## cubic BaSnO3 (Pm-3m)
GGA-PBE results
unit-cell volume: 72.97 Å³
number of atoms in the cell: 5

## Ru-Pt-Ag compound Ru2PtAg (R3m)
r²SCAN results
unit-cell volume (hexagonal axes, 12 atoms): 178.5 Å³

## LaCu2Au (Cmcm)
PET-OMat-S (machine-learned potential) results
unit-cell volume: 326.2 Å³
number of formula units Z: 4

## Ti5Nb2N7 (titanium niobium nitride) (C2/m)
PET-OMat-S (machine-learned potential) results
unit-cell volume: 280.8 Å³
number of atoms in the cell: 28
volume per atom: 10.03 Å³

## MgCd7C4 (magnesium cadmium carbide) (P-43m)
HISS results
unit-cell volume (12 atoms): 188.5 Å³

## V-Ni-Pt compound V2Ni3Pt3 (R-3m)
r²SCAN results
unit-cell volume (hexagonal axes): 315.8 Å³
number of atoms in the cell: 24

## wurtzite MgTe
r2SCAN+D3(BJ) results
unit-cell volume: 132.5 Å³
number of atoms in the cell: 4

## CGeSi3 (R3m)
HSE results
unit-cell volume (hexagonal axes): 492.9 Å³
number of atoms in the cell: 30

## Ti3V2C5 (C2/m)
GGA-PBEsol results
unit-cell volume (20 atoms): 187.7 Å³

## Y4N3 (R-3m)
vdW-DF-cx results
unit-cell volume (hexagonal axes, Z = 3): 356.6 Å³

## brookite TiO2 (Pbca)
rigid-ion Morse (force field) results
unit-cell volume (Z = 8): 259.5 Å³

## Ba2CdO3 (Immm)
GGA-PBEsol results
unit-cell volume (Z = 2): 216.5 Å³

## BaZrO3 (Imma)
rigid-ion Morse (force field) results
unit-cell volume (20 atoms): 295.5 Å³

## Au-Al compound AuAl (Pm-3m)
PET-OMAD-S (machine-learned potential) results
unit-cell volume: 32.02 Å³
number of atoms in the cell: 2

## Rb2MgCdAs2 (rubidium magnesium cadmium arsenide) (P-4m2)
r²SCAN results
unit-cell volume: 174.5 Å³
number of atoms in the cell: 6
volume per atom: 29.08 Å³

## Zn3SSe2 (P3m1)
PET-MAD-S 1.6 (machine-learned potential) results
unit-cell volume (Z = 1): 129.9 Å³
volume per atom: 21.66 Å³

## HoInTe2 (holmium indium telluride) (R-3m)
r2SCAN+rVV10 results
unit-cell volume (hexagonal axes, 12 atoms): 394.0 Å³
volume per atom: 32.83 Å³

## Ca3In2Al (P4/mmm)
GGA-PBEsol results
unit-cell volume (6 atoms): 158.4 Å³

## Na2CdSiSeS3 (Cmc21)
HSE results
unit-cell volume: 702.8 Å³
number of formula units Z: 4
volume per atom: 21.96 Å³

## CsMg2Pb2As3 (Pmmm)
GGA-PBEsol results
unit-cell volume: 243.1 Å³
number of atoms in the cell: 8

## TiAs4 (titanium arsenide) (Cmmm)
HSE06+D3(BJ) results
unit-cell volume: 183.9 Å³
number of formula units Z: 2

## CuAg2Ni3O6 (copper silver nickel oxide) (C2/m)
GGA-PBEsol results
unit-cell volume: 242.2 Å³
number of atoms in the cell: 24
volume per atom: 10.09 Å³

## Ga2Te3 (gallium telluride) (Cc)
LDA results
unit-cell volume: 588.9 Å³
number of formula units Z: 4
volume per atom: 29.44 Å³

## Nb-Pd-Pt compound NbPdPt (Imm2)
r²SCAN results
unit-cell volume: 94.08 Å³
number of formula units Z: 2